Computed values

Crystal, Symmetry, Case, Method, Remark, Result
Ca2MnAl3, R-3m, (11-23) surface, r²SCAN, -, surface energy 1.03 J/m²
Au2AgSn, P4/mmm, -, r²SCAN, -, "density of states within about 0.2 eV of the Fermi energy 0.269 states/eV per atom; Fermi velocity averaged over the Fermi surface 10.42 10⁵ m/s; Drude ħω_p (rms average over x, y and z) 6.967 eV; ab-plane unscreened plasma frequency 6.991 eV; free-carrier plasma energy in the c direction 6.917 eV; ρ × λ (directional average) 12.07 10⁻¹⁶ Ω m²"
P63/mmc Hf (10-11) on P63/mmc LiNbO2 (0001), -, -, r2SCAN+rVV10 with HSE06 band edges, this method failed a lab check: a barrier's change between two metals on one substrate, ΦBn 2.21 eV; ΦBp 0.15 eV
Zr2Co6C, Fm-3m, -, r²SCAN, -, real dielectric function ε1(633 nm) 14; imaginary part of the dielectric constant at a wavelength of 633 nm 32
DyTiO3Cl, C2/m, -, r²SCAN, -, mean Dy on-site force constant 228 N/m; mean Ti on-site force constant 352 N/m; mean O on-site force constant 218 N/m; mean Cl on-site force constant 67 N/m
FeCoAl, P3m1, "(0001) surface, ending in Al over Co", r²SCAN, -, work function φ 4.09 eV
orthorhombic MgSiN2, -, silicon-site phosphorus (P_{Si}), r2SCAN with HSE06 band edges, -, no. of unpaired electrons for defect charge +1 0.00; no. of unpaired electrons for defect charge 0 1; no. of unpaired electrons for defect charge -1 0.00
HfVO4, P2/c, temperature: 300 K, r2SCAN+U, -, 50% thermal conductivity accumulation frequency at 100 nm grain size 98 cm-1; 90% thermal conductivity accumulation frequency at 100 nm grain size 392 cm-1
Na5CuO2Te, P4/mmm, -, r²SCAN, -, E above hull 0.0 meV/atom; E_coh 3.14 eV per atom; ρ 3.06 g/cm3; formation energy E_f calculated with spin–orbit coupling (SOC) -1.223 eV per atom
Fe5SiB2, I4/mcm, (211) surface plane, r²SCAN, -, surface energy 2.46 J/m²
"nickel-tungsten-zirconium glass (67 at.% Ni, 17 at.% W and 16 at.% Zr)", -, -, r²SCAN, a learned potential made the glass; some cells are partly ordered, specific heat capacity in the harmonic approximation at 100 K 0.179 J/(g K); specific heat capacity in the harmonic approximation at 150 K 0.229 J/(g K); specific heat capacity in the harmonic approximation at 200 K 0.254 J/(g K); specific heat capacity in the harmonic approximation at 250 K 0.266 J/(g K); specific heat capacity in the harmonic approximation at 300 K 0.274 J/(g K); specific heat capacity in the harmonic approximation at 400 K 0.282 J/(g K)
Zr2TaRu5Si2, P4/mbm, -, r²SCAN, -, Zr 4d electron count per atom (filled states) 2.8; centroid of the occupied Zr 4d PDOS (EF = 0) -2.97 eV; Ta 5d electron count per atom (filled states) 3.7; centroid of the occupied Ta 5d PDOS (EF = 0) -3.40 eV; Ru 4d electron count per atom (filled states) 7.4; centroid of the occupied Ru 4d PDOS (EF = 0) -3.20 eV